DFT results

AlNbTi6C4 [P-6m2, no. 187] by HISS => unit cell volume (12 atoms) 150.8 Å³
Pt5Zr3 [P4/mmm, no. 123] by r²SCAN => unit cell volume 142.3 Å³, number of formula units Z 1
CaCoSb [Pmc21] by GGA-PBE => unit cell volume (Z = 4) 248.2 Å³, volume per atom 20.68 Å³
Ba3Sr4Pd [I4/m] by r²SCAN => unit cell volume (Z = 4) 1669 Å³